With r²SCANh, we obtain for monoclinic Rb₂HfTe₃ in P2₁/c a calculated band gap of 0.97 eV.
With r²SCAN+rVV10, we obtain for rhombohedral Sr₂NiRh in R3m (remark: metallic, and in good metals electrons carry most of the heat) a bulk over shear modulus of 2.50, a longitudinal sound speed of 3.07 km/s, a transverse sound speed of 1.57 km/s, a mean sound speed of 1.76 km/s, a Debye temperature of 168 K and a minimum lattice thermal conductivity of 0.36 W/(m K).
Calculations on TlBSe4 in C2/c with HSE06 yield a calculated band gap of 1.87 eV.
Calculations on Pd8Au2As in P4/mmm with r2SCAN yield a resistivity times mean free path along worst axis of 19.1 ×10⁻¹⁶ Ω m².
With r2SCAN, we obtain for Li2LaInO4 in I-42m an electrons per atom (filled shells, La 5d) of 1.3, a band centre from the valence band top (filled shells, La 5d) of -1.86 eV, an electrons per atom (filled shells, La 4f) of 0.2, a band centre from the valence band top (filled shells, La 4f) of -1.05 eV, an electrons per atom (filled shells, In 5s) of 0.6 and a band centre from the valence band top (filled shells, In 5s) of -4.05 eV.
With r2SCAN, we obtain for orthorhombic V₃Pd₂Pt₃ in Immm a shear modulus of 94.6 GPa, a Young's modulus of 245 GPa, a Poisson ratio of 0.29, a density of 13.5 g/cm³, a hydrostatic bulk modulus of 197 GPa and a universal anisotropy index of 0.68.
Calculations on a neutral interstitial H atom (Hᵢ) in triclinic Sb₆Se₄Te₅ in P1̄ (30-atom cell, from the pure elements) with LDA (remark: doubtful: it includes the strain energy of another functional's geometry) yield a formation energy of 0.61 eV.
With BEEF-vdW, we obtain for monoclinic GeSi₅ in P2/c (+2% biaxial strain in the (001) plane) a hole mass (harmonic mean over directions) of 0.194 m_e, an energy relative to the unstrained cell of 8.134 meV/atom and a mean in-plane stress, positive in tension of 3.062 GPa.